DFT results

We ran r²SCAN on Ba2In4Ga3Sn (P-4m2) and found that its cell volume V is 275.5 Å³, its number of formula units Z is 1 and its volume per atom is 27.55 Å³.

When Fe3Pt4Al (Pmmm) is calculated with GGA-PBEsol, the unit cell volume is 108.8 Å³ and the number of atoms in the cell is 8.

We ran HSE on La2InCd (P4/mmm) and found that its unit cell volume is 124.0 Å³ and its number of formula units Z is 1.

We ran r²SCAN on Ti3MoCu4 (R-3m) and found that its unit cell volume (hexagonal axes, 24 atoms) is 337.6 Å³.

We ran r²SCAN on LiLuSiO4 (lithium lutetium silicate) (I-4) and found that its unit cell volume (Z = 2) is 146.6 Å³.

We ran GGA-PBEsol on CaMg2As2 (P-3m1) and found that its volume of the unit cell is 114.7 Å³, its number of atoms in the cell is 5 and its volume per atom is 22.95 Å³.

When Mo (molybdenum) (P6_3/mmc) is calculated with MACE-MPA-0 (machine-learned potential), the unit cell volume (2 atoms) is 32.40 Å³.

We ran GGA-PBEsol on Sc4Ir2Rh (R-3m) and found that its unit cell volume (hexagonal axes) is 381.0 Å³ and its number of formula units Z is 3.

When Hf2PTe2 (C2/m) is calculated with r²SCAN+D3(BJ), the volume of the conventional unit cell is 246.3 Å³ and the number of atoms in the cell is 10.

We ran GGA-PBE on matlockite-type BaFCl (P4/nmm) and found that its volume of the unit cell is 143.4 Å³ and its number of formula units Z is 2.

We ran rigid-ion Morse (force field) on ZrGeO4 (Cmmm) and found that its unit cell volume (12 atoms) is 132.7 Å³.

When BaHfAs2O6 (P-3m1) is calculated with GGA-PBEsol, the cell volume V is 187.0 Å³ and the number of formula units Z is 1.

When Hf3Pd4Ge4 (Immm) is calculated with r²SCAN, the cell volume (22 atoms) is 368.9 Å³ and the volume per atom is 16.77 Å³.

We ran PBEsol+D3 on SiF4 (tetrafluorosilane) (Fdd2) and found that its unit cell volume is 533.4 Å³ and its number of atoms in the cell is 40.

When Ca2InNi2 (Immm) is calculated with GGA-PBEsol, the unit cell volume (Z = 2) is 202.3 Å³ and the volume per atom is 20.23 Å³.

We ran HSE on Ti3V2Al (Cmmm) (remark: doubtful: it relaxed to a cell whose proportions differ from the given one's by over 8%) and found that its unit-cell volume (Z = 2) is 185.4 Å³.

We ran PBEsol+D3(BJ) on K2MgH4 (I4/mmm) and found that its volume of the conventional unit cell (14 atoms) is 204.8 Å³.

We ran GGA-PBEsol on SrHfF6 (R-3m) and found that its unit cell volume (hexagonal axes) is 336.6 Å³ and its number of formula units Z is 3.

We ran PBE+D3(BJ) on WMoS2Se2 (Cm) and found that its cell volume V is 222.7 Å³ and its number of formula units Z is 2.

When Pd3Sn (Fm-3m) is calculated with LAK, the volume of the unit cell (16 atoms) is 276.7 Å³.

We ran r²SCAN on LaBS3 (C2/m) and found that its cell volume V (Z = 4) is 393.2 Å³.

When HfCoSn (P-62m) is calculated with r²SCAN, the volume of the unit cell (Z = 3) is 155.1 Å³.

We ran r²SCAN on Ca3Y(BO3)3 (Ama2) and found that its unit-cell volume is 773.8 Å³, its number of atoms in the cell is 64 and its volume per atom is 12.09 Å³.

We ran r²SCAN+rVV10 on Ge3Se7 (Cc) and found that its unit cell volume is 2183 Å³ and its number of atoms in the cell is 80.